Task: estimate the TPSS result for β-strontium disilicide.
Answer: density of states within about 0.2 eV of the Fermi energy 0.299 states/eV per atom

Task: estimate the r2SCAN+DMFT at 600 K with a fixed double counting, paramagnetic result for MnFeGe [P$\bar{3}$m1, trigonal] (double counting: fixed, kelvin: 600).
Answer: gap in the paramagnetic DMFT spectral function 0.0 eV, largest screened local moment along one axis from paramagnetic DMFT 3.08 μ_B and maximum DMFT instantaneous local moment √⟨m_z²⟩ 3.34 μ_B

Task: estimate the r²SCAN result for Sc$_{2}$Mg$_{3}$Ag$_{4}$ [P$\bar{3}$m1, trigonal].
Answer: partial DOS of Sc 3d states at E$_{F}$ per eV and Sc atom 1.42 and partial DOS of Ag 4d states at E$_{F}$ per eV and Ag atom 0.058

Task: estimate the r²SCAN result for Ca3LaIr [C2/m].
Answer: EFG tensor eigenvalue V$_{zz}$ for La 12.2 ×10²¹ V/m², lanthanum electric field gradient (EFG) asymmetry parameter 0.52, magnitude of C$_{Q}$(La) 60.5 MHz and La NQR frequency ν$_{NQR}$ (highest line) 12.6 MHz